Calculated properties

ZnNbHf (Amm2) was studied in r2SCAN, where its enthalpy of formation equals -0.08 eV per atom.
Sr$_3$SnO(110) on TmMg(110) was studied in r2SCAN+rVV10, where its interfacial work of separation equals 0.89 J/m^2, its minimum atom–atom distance between film and substrate equals 3.24 Å and its contact potential difference (CPD) equals -1.90 eV.
ZnMnGa4Se8 (P-4) was studied in r2SCAN+rVV10, where its avg. Bader vol. (Zn) equals 14.8 Å³, its avg. Bader vol. (Mn) equals 15.1 Å³, its avg. Bader vol. (Ga) equals 14.5 Å³ and its avg. Bader vol. (Se) equals 31.3 Å³.
BaTeWO$_6$ (P3) was studied in LDA, where its orientationally averaged electronic relative permittivity ε$_r$,∞ equals 4.327, its direction-averaged n(0) equals 2.080 and its signed birefringence (n$_ε$ − n$_ω$) equals -0.434.
The (021) face of Pd$_6$Mg$_5$Si (Cmmm) (terminated by half a layer of Pd, with Mg beneath) was studied in r2SCAN, where its WF equals 4.03 eV.
BiPd$_6$Ca (P4/mmm) was studied in r2SCAN, where its bare conduction-electron plasma energy E$_p$ equals 3.75 eV, its minimum unscreened plasma energy over polarizations equals 3.70 eV, its energy of the lowest plasmon mode equals 9.60 eV, its localized surface plasmon resonance quality factor −ε$_1$/ε$_2$ at 633 nm equals 0.22, its solar absorptance at zero transmittance equals 41 % and its T$_{lum}$ (film thickness 10 nm) equals 22 %.
Within r2SCAN, the (101) surface of K6Pb2O5 (P-1) (ending in O over 2 K, from the bulk band edges) is found to have a surface electron affinity χ of 0.07 eV.
Cu2AgAu (P2/m) was studied in r2SCAN, where its frequency of the lowest Γ-point optical mode (negative values denote imaginary frequencies) equals 20.57 cm-1.
The complex formed by a nitrogen substitutional on oxygen and a nitrogen substitutional on oxygen in hexagonal germanium dioxide was studied in HSE06 (remark: the host may rearrange around N_O–N_O(+2)), where its pairing energy for $\mathrm{N_{O}}^{•}$ + $\mathrm{N_{O}}^{•}$ → ($\mathrm{N_{O}}$–$\mathrm{N_{O}}$)$^{••}$ (energy cost of separating the pair) equals 3.16 eV.
InGeS3 (C2/m) was studied in r2SCAN+rVV10, where its electron effective mass along the b axis equals 0.17 m_e, its effective mass of electrons at an angle of 11° to [101] equals 0.63 m_e and its effective mass of electrons in the [10$\bar{1}$] direction equals 0.89 m_e.
The complex formed by a carbon substitutional on gallium and a boron substitutional on gallium in wurtzite gallium nitride was studied in HSE06, where its total magnetic moment in charge state +2 equals 1 μ_B and its total magnetic moment in charge state +1 equals 0 μ_B.
Within r2SCAN, LaSrGe$_3$ (Cmcm) is found to have a bandwidth of hyperbolic dispersion of 0.00 eV and an average interband dielectric loss factor ε″ over the 800–2500 nm band of 32.
Within r2SCAN, PtCuTeO$_6$ (C2/c) is found to have a theoretical band gap E$_g$ of 0.62 eV.
Within PBEsol, PdMoHf$_2$ (P4/mmm) is found to have a frequency of the lowest Γ-point optical mode (negative values denote imaginary frequencies) of 82.21 cm-1.
Within r2SCAN, PdZn2 (C2/c) is found to have an interband imaginary permittivity ε″ at 3 eV of 10 and an interband imaginary permittivity ε″ at 5 eV of 6.9.
Within HSE06, a magnesium substitutional on gallium in ordered Sc$_{0.125}$Ga$_{0.875}$N (Cm) (site 4b, x/a = 0.25, y/b = 0.25, z/c = 0.5) (remark: further charges may be stable) is found to have an E$_{ZPL}$ (electron capture, initial charge 0) of 2.95 eV, an E$_{rel}$ (e⁻ capture at q = 0) of 0.52 eV, an average phonon energy for electron capture in charge state 0 of 62 meV, a HR factor S, lower limit (e⁻ capture, charge state 0) of 8.3, a classical electron capture barrier for charge state 0 of 2.86 eV and a luminescence peak if a centre of charge 0 captures an electron radiatively of 2.43 eV.
Be$_{16}$Ta$_3$C$_{10}$ (P4/mmm) was studied in r2SCAN, where its crystallographic density D$_x$ equals 6.04 g/cm³, its formation energy ΔE$_{cp}$ relative to the most competing phases equals 105 meV per atom, its E$_{coh}$ equals 5.80 eV per atom and its DOS(E$_F$) equals 0.05 per eV per atom.
Y4GaCBi (Cmcm) was studied in r2SCAN, where its Re ε$_r$ at 633 nm wavelength equals 3.6 and its ε$_2$ at 633 nm equals 15.
Within PET-OMAD-S (machine-learned potential), Sr2PtAuZn12 (I4/mmm) is found to have an enthalpy of formation of -0.21 eV per atom.
Au$_4$Pd$_3$Mn$_2$ (C2/m) was studied in r2SCAN, where its electronic density of states at the Fermi level N(E$_F$) equals 0.30 per eV per atom.
InZn$_4$Pd$_5$ (P4/mmm) was studied in r2SCAN, where its theoretical band gap E$_g$ equals 0.00 eV.
Within r2SCAN, Co$_2$LaSi$_2$ (P4/nmm) is found to have an electric field gradient V$_{zz}$ at La of 3.60 ×10²¹ V/m², a η of the EFG at La of 0.30, a modulus of the lanthanum nuclear quadrupole coupling e²Qq/h of 17.9 MHz and a frequency of the uppermost La NQR line of 3.81 MHz.
Al2BiP (I-42d) was studied in AFQMC on cohesion (with the RPA's size correction), where its atomisation energy per atom calculated with AFQMC equals 3.654 eV per atom and its relative correlation contribution to the cohesive energy equals 46 %.
YPd3S4 (Pm-3n) was studied in r2SCAN, where its energy of the highest-frequency phonon mode equals 46 meV.